Calculated properties

- CsNiGaF$_6$ [Imma]: r²SCAN+U formation energy per atom -2.83 eV atom⁻¹
- ordered Sn$_{1.5}$Si$_{1.5}$Pb$_2$ [Imm2]: PET-OMAD-S (machine-learned potential) bulk modulus B$_0$ 42 GPa
- Yb2Ti2O7 [Fd-3m]: r2SCAN electric field gradient (EFG) V$_{zz}$ at titanium nuclei 5.07 ×10²¹ V/m², asymmetry parameter of the electric field gradient at Ti 0.00, Ti NQCC (absolute value) 30.3 MHz, highest nuclear quadrupole resonance frequency of titanium 6.49 MHz
- C$_8$H$_6$As$_2$O$_2$Te$_4$ [P$\bar{1}$], P = 1.5 GPa: BEEF-vdW (remark: doubtful: the cell isn't fully relaxed) mean density of states in a window of roughly ±0.4 eV centred on E$_F$ 0.142 states/eV per atom
- monoclinic zinc diphosphide, CB electrons: r²SCAN+SOC (remark: The undoped crystal's own electrons and holes change the coefficient by 10 μV/K or more up to 10¹⁸ per cm³ at 900 K, and the second set's often at heavier doping and lower temperature too. Those values hang on the gap, and on giving electrons and holes the same relaxation time. r2SCAN usually makes a gap too narrow. HSE06 gives these bands a gap of 1.45 eV) S (600 K, doping 1e+18 cm⁻³) -612 μV/K, S (600 K, doping 1e+19 cm⁻³) -417 μV/K, S (600 K, doping 1e+20 cm⁻³) -238 μV/K, S (600 K, doping 1e+21 cm⁻³) -81 μV/K
- Pb$_2$Pa$_2$O$_7$ [Fd$\bar{3}$m]: a fit to the RPA's screening (on r²SCAN's bands) range-separation parameter of the model dielectric function 1.32 Å⁻¹
- BaPd$_2$SnSe$_4$ [I$\bar{4}$2m]: r²SCAN+rVV10 imaginary dielectric function ε$_2$ (interband only) at 3 eV 5.6, imaginary dielectric function ε$_2$ (interband only) at 5 eV 7.6
- W3MoTe2Se6 [P-6m2]: r²SCAN+rVV10 average phonon frequency of the W atoms 162 cm⁻¹, average phonon frequency of the Mo atoms 217 cm⁻¹, average phonon frequency of the Te atoms 145 cm⁻¹, average phonon frequency of the Se atoms 197 cm⁻¹